Bi10Te3 [R-3m, #166] by r2SCAN+D4 -> unit cell volume (hexagonal axes) 1393 Å³, number of formula units Z 3
Cs2CoPd3F12 [P-1, #2] by r2SCAN+U -> volume of the unit cell 304.4 Å³, number of formula units Z 1
Ti4AlSnC2 [P-6m2, #187] by DFT-PBEsol -> unit-cell volume (Z = 1) 112.7 Å³, volume per atom 14.08 Å³
Li2SrAl2Ge2 [R-3m, #166] by DFT-r2SCAN -> volume of the conventional unit cell (hexagonal axes) 411.2 Å³, number of formula units Z 3, volume per atom 19.58 Å³